Q: What does PBEsol with the coupling to phonons give for La2CCl (R-3m)?
A: The Sommerfeld coefficient is 5.23 mJ/(mol K²).

Q: What does PBEsol with the coupling to phonons give for Zr6TcPb2 (P-62m)?
A: The Sommerfeld coefficient is 38.52 mJ/(mol K²).